DFT results

With r²SCAN+rVV10, we obtain for half-Heusler ScAuSn (space group F-43m) a unit cell volume (Z = 4) of 267.0 Å³.
With DFT-r2SCAN, we obtain for Ta2NbSb (space group P42/mmc) a unit cell volume (Z = 2) of 146.6 Å³.
Calculations on tetragonal TaCo2Ga (space group P4/mmm) with WC yield a volume of the conventional unit cell (4 atoms) of 51.77 Å³.
With PET-OMat-S (machine-learned potential), we obtain for tetragonal Ag3In3N2Bi2 (space group P4mm) a unit cell volume of 219.0 Å³ and a number of atoms in the cell of 10.
With PET-MAD-S 1.6 (machine-learned potential), we obtain for rhombohedral PdPtH6 (space group R-3) a unit cell volume (hexagonal axes) of 200.9 Å³ and a number of atoms in the cell of 24.
With DFT-PBEsol, we obtain for hexagonal SrPtGa (space group P63/mmc) a volume of the conventional unit cell of 139.8 Å³, a number of atoms in the cell of 6 and a volume per atom of 23.31 Å³.
Calculations on orthorhombic HRhO2 (space group Pmn21) with HSE06+D3(BJ) yield a conventional cell volume (Z = 2) of 73.18 Å³.
With r²SCAN+rVV10, we obtain for monoclinic Sc3HfSe5 (space group Cm) a cell volume (18 atoms) of 389.5 Å³.
Calculations on wurtzite zinc(II) selenide (space group P63mc) with DFT-PBE yield a unit cell volume (Z = 2) of 94.50 Å³.
Calculations on orthorhombic MgAlGe (space group Pnma) with DFT-r2SCAN yield a unit cell volume (12 atoms) of 220.4 Å³.
With MACE-MPA-0 (machine-learned potential), we obtain for B20 CoSi (space group P213) a unit cell volume of 85.90 Å³, a number of formula units Z of 4 and a volume per atom of 10.74 Å³.
With DFT-PBEsol, we obtain for orthorhombic ZrV2WN2 (space group Pmma) a volume of the conventional unit cell of 139.3 Å³ and a number of atoms in the cell of 12.
Calculations on rhombohedral CoPd (space group R-3m) with DFT-PBE yield a volume of the conventional unit cell (hexagonal axes, Z = 3) of 80.20 Å³.
Calculations on tetragonal Ni2PdIn (space group P4/mmm) with SevenNet-l3i5 (machine-learned potential) yield a unit-cell volume (4 atoms) of 57.72 Å³.
Calculations on La2Ir2Ga3 (space group C2/m) with r²SCAN+SOC yield a unit cell volume of 289.4 Å³, a number of atoms in the cell of 14 and a volume per atom of 20.67 Å³.
Calculations on orthorhombic Y2B4C (space group Pbam) with DFT-r2SCAN yield a unit cell volume (Z = 4) of 322.3 Å³ and a volume per atom of 11.51 Å³.
Calculations on HgZnSe2 (space group Cm) with DFT-HSE06 yield a volume of the conventional unit cell (16 atoms) of 417.5 Å³.
Calculations on CaNi3 (space group R-3m) with DFT-PBEsol yield a unit cell volume (hexagonal axes) of 194.8 Å³, a number of atoms in the cell of 12 and a volume per atom of 16.23 Å³.
Calculations on orthorhombic lanthanum monogermanide (space group Cmcm) with DFT-r2SCAN yield a cell volume (8 atoms) of 216.9 Å³.
Calculations on orthorhombic Ho2RuPt (space group Immm) with DFT-r2SCAN yield a volume of the unit cell of 473.8 Å³, a number of atoms in the cell of 24 and a volume per atom of 19.74 Å³.
With MACE-MPA-0 (machine-learned potential), we obtain for K2NaTa3O9 (space group P-3m1) a unit cell volume of 194.1 Å³, a number of formula units Z of 1 and a volume per atom of 12.94 Å³.
With DFT (LDA), we obtain for NaZrTcH6 (space group F-43m) a unit cell volume (Z = 4) of 291.2 Å³.
Calculations on trigonal Li2NaTa3O9 (space group P-3m1) with DFT-PBEsol yield a conventional cell volume of 183.9 Å³, a number of atoms in the cell of 15 and a volume per atom of 12.26 Å³.
With DFT-PBEsol, we obtain for orthorhombic Zn2MnGe2 (space group Imm2) a volume of the unit cell (Z = 2) of 166.7 Å³ and a volume per atom of 16.67 Å³.
Calculations on Cs2NaTaTe4 (space group P42/nnm) with r²SCAN+rVV10 yield a unit cell volume (16 atoms) of 667.4 Å³.
With MACE-MPA-0 (machine-learned potential), we obtain for monoclinic CaMnS2O8 (space group C2/m) a unit cell volume (24 atoms) of 327.7 Å³.
With DFT (LDA), we obtain for triclinic NbSiSe4Br4 (space group P-1) a unit cell volume (Z = 2) of 554.0 Å³.
Calculations on Pt2Mo-type VNi2 (space group Immm) with DFT-PBEsol yield a unit cell volume of 65.94 Å³ and a number of atoms in the cell of 6.
Calculations on orthorhombic KLaTi2O6 (space group Amm2) with rVV10+U yield a volume of the conventional unit cell (Z = 2) of 247.3 Å³ and a volume per atom of 12.37 Å³.
Calculations on NaLi2F3 (space group I4/mmm) with r²SCAN-L yield a conventional cell volume (Z = 2) of 123.7 Å³.
Calculations on PtTl2 (space group I4/mcm) with DFT-PBEsol yield a unit-cell volume of 261.7 Å³ and a number of formula units Z of 4.
With DFT-r2SCAN, we obtain for tetragonal silicon (space group I4/mmm) a cell volume V of 28.30 Å³ and a number of atoms in the cell of 2.